[r2SCAN+rVV10] tetragonal ZnSn2As2 in I4_1/amd, No. 141: D_calc = 5.57 g/cm3, energy relative to competing phases = 61 meV atom⁻¹, atomization energy per atom = 3.08 eV/atom, density of states at the Fermi energy = 0.10 per eV per atom
[r2SCAN meta-GGA] orthorhombic Ca3CuAl4 in Pmmn, No. 59: imaginary part of the dielectric constant due to interband transitions at 3 eV = 12, imaginary part of the dielectric constant due to interband transitions at 5 eV = 4.8